Calculated properties

1. Hf<sub>4</sub>Ti<sub>2</sub>TlPbB<sub>10</sub> (Pmn2<sub>1</sub>): DFT-r2SCAN formation energy per atom -0.88 eV/atom
2. Al<sub>0.77</sub>Ge<sub>0.13</sub>B<sub>0.1</sub>O<sub>1.565</sub> glass: r2SCAN+rVV10 (remark: a learned potential made the glass; this method failed its lab check; its conductivities tend to be low) Allen-Feldman thermal conductivity at 100 K 0.504 W/mK, Allen-Feldman thermal conductivity at 150 K 0.788 W/mK, Allen-Feldman thermal conductivity at 200 K 1.01 W/mK, Allen-Feldman thermal conductivity at 250 K 1.17 W/mK, Allen-Feldman thermal conductivity at 400 K 1.44 W/mK, Allen-Feldman thermal conductivity at 500 K 1.53 W/mK
3. CdI2-type zirconium diselenide: r2SCAN+rVV10 phonon cutoff frequency 265 cm-1, maximum ω<sub>LO</sub>(Γ) 264 cm-1, phonon band center 149 cm-1, equivalent Debye temperature for the first phonon frequency moment 285 K, largest phonon band gap 0 cm-1, phonon zero-point energy E<sub>ZP</sub> 27.7 meV atom⁻¹
4. HfTi<sub>2</sub>C<sub>2</sub> (R-3m): DFT-r2SCAN B<sub>0</sub> 162 GPa
5. CaAl<sub>2</sub>O(BO<sub>3</sub>)<sub>2</sub> (R-3c), temperature: 300 K: DFT-r2SCAN a-axis phonon thermal conductivity κ<sub>ph</sub> 4.8 W/mK, κ<sub>ph</sub> ∥ b 4.8 W/mK, κ<sub>L</sub> along c 3.9 W/mK
6. lithium metavanadate (P-1): DFT-r2SCAN average volume per atom 12.2 Å^3/atom
7. GdHfN2 (R-3m): DFT-r2SCAN mean atoms-in-molecules (AIM) charge on Gd 1.62 e, mean atoms-in-molecules (AIM) charge on Hf 2.22 e, mean atoms-in-molecules (AIM) charge on N -1.92 e
8. ordered Cd<sub>0.5</sub>Zn<sub>0.5</sub>Te (R3m), biaxially strained by -3% in the (0001) plane: DFT-PBEsol strain perpendicular to the (0001) plane 2.223 %
9. Fe4Pd5Pt (P4/mmm): DFT-r2SCAN density of electronic states at ε<sub>F</sub> 0.67 per eV per atom
10. K<sub>2</sub>Cu<sub>2</sub>(SO<sub>4</sub>)<sub>3</sub> (P2<sub>1</sub>2<sub>1</sub>2<sub>1</sub>): r2SCAN+U hull distance 0.0 meV atom⁻¹, ρ<sub>calc</sub> 3.05 g/cm3
11. Zr2Nb2Rh (I4/mmm): DFT-r2SCAN modulus of elasticity in shear 48.6 GPa, Young modulus 132 GPa, negative ratio of transverse to axial strain 0.36, ρ<sub>calc</sub> 8.38 g/cm3, bulk modulus B 153 GPa, universal anisotropy factor A<sub>U</sub> 0.10
12. BaInF5 (P21/c): DFT-r2SCAN K/μ 2.18, longitudinal wave speed c<sub>L</sub> 3.87 km/s, transverse wave speed c<sub>T</sub> 2.06 km/s, mean sound speed 2.31 km/s, Debye temperature θ<sub>D</sub> 271 K, lower limit of lattice thermal conductivity 0.69 W/mK
13. La<sub>3</sub>ZrZn<sub>4</sub> (P4/mmm): DFT-r2SCAN worst-axis ρ<sub>0λ</sub> 30.9 ×10⁻¹⁶ Ω m²
14. BaMgAgBi2 (I-4m2): r2SCAN+rVV10 DOS(E<sub>F</sub>) (with SOC) 0.31 per eV per atom
15. K<sub>2</sub>AlInSb<sub>2</sub> (Cm): DFT-PBEsol formation energy per atom -0.32 eV/atom
16. CsNa<sub>2</sub>Sn<sub>2</sub>Cl<sub>7</sub> (Imm2): r2SCAN+rVV10 a-axis hole effective mass 0.21 mₑ, m<sub>h</sub>* (∥ c) 0.26 mₑ
17. cubic Ba<sub>3</sub>SnO(100) on rock-salt LiF(100): r2SCAN+rVV10 with HSE06 band edges (remark: this method failed a lab check: a barrier's change between two metals on one substrate) electron barrier height 5.11 eV, hole barrier height 6.74 eV
18. LiNiGa<sub>2</sub> (P4/mmm): r2SCAN+rVV10 formation energy per atom -0.33 eV/atom
19. Ba<sub>2</sub>Ir<sub>2</sub>Ge<sub>2</sub>B (C2/m): DFT-r2SCAN L* 66, colour parameter a* 4, CIE b* -4, C* value in CIELAB color space 6
20. Rb<sub>3</sub>AgF<sub>8</sub> (P6<sub>3</sub>mc): DFT-r2SCAN Fermi-level spin polarization -100 %
21. ZrPdAuZn (F-43m): DFT-r2SCAN Zr 4d electron count per atom (filled states) 3.2, centre of gravity of the occupied Zr 4d states with respect to the Fermi energy -2.80 eV, Pd 4d electron count per atom (filled states) 9.3, centre of gravity of the occupied Pd 4d states with respect to the Fermi energy -3.34 eV, Au 5d electron count per atom (filled states) 9.6, centre of gravity of the occupied Au 5d states with respect to the Fermi energy -5.42 eV
22. InAlBP3 (Pmn21): DFT-PBEsol B<sub>0</sub> 91 GPa
23. indium monosulfide (R3m): DFT-r2SCAN (remark: signs depend on the cell's orientation) electro-optic coefficient r<sub>33</sub> 20.1 pm/V, electro-optic coefficient r<sub>22</sub> -4.80 pm/V, electro-optic coefficient r<sub>51</sub> 2.88 pm/V, electro-optic coefficient r<sub>13</sub> -1.11 pm/V
24. BaCa<sub>2</sub>Mg<sub>2</sub>In<sub>2</sub> (R-3m): DFT-r2SCAN (remark: metallic, and in good metals electrons carry most of the heat) K/μ 1.28, longitudinal wave speed c<sub>L</sub> 4.03 km/s, transverse wave speed c<sub>T</sub> 2.49 km/s, mean sound speed 2.75 km/s, Debye temperature θ<sub>D</sub> 255 K, lower limit of lattice thermal conductivity 0.49 W/mK